When CoIn<sub>4</sub> (space group Im-3m, No. 229) is calculated with r2SCAN, the nearest neighbours (Co–In) is 2.65 Å.

When SnSb<sub>3</sub> (space group Pmm2, No. 25) is calculated with r²SCAN+rVV10, the nearest neighbours (Sb–Sb) is 2.91 Å and the nearest neighbours (Sn–Sb) is 2.95 Å.

When As3Se4 (space group R-3m) is calculated with r²SCAN+rVV10, the nearest neighbours (As–Se) is 2.62 Å.

We ran r2SCAN on NiRh2Ga3 (space group P4/mmm) and found that its nearest neighbours (Ni–Ga) is 2.51 Å and its nearest neighbours (Rh–Ga) is 2.60 Å.

When Sc2Ti4Sn3C3 (space group C2/c) is calculated with r2SCAN, the nearest neighbours (Ti–C) is 2.12 Å, the nearest neighbours (Sc–C) is 2.27 Å and the nearest neighbours (Sc–Sn) is 3.01 Å.

We ran r2SCAN on MoRhIr6 (space group P-6m2) and found that its nearest neighbours (Rh–Ir) is 2.69 Å, its nearest neighbours (Ir–Ir) is 2.70 Å and its nearest neighbours (Mo–Ir) is 2.71 Å.

We ran r²SCAN+U+rVV10 on TlCaVBr6 (space group C2/c) and found that its nearest neighbours (V–Br) is 2.56 Å, its nearest neighbours (Ca–Br) is 2.87 Å and its nearest neighbours (Tl–Br) is 3.23 Å.

We ran r2SCAN on ZrPd9Ga2 (space group P4/mmm) and found that its nearest neighbours (Pd–Ga) is 2.70 Å, its nearest neighbours (Pd–Pd) is 2.74 Å and its nearest neighbours (Zr–Pd) is 2.80 Å.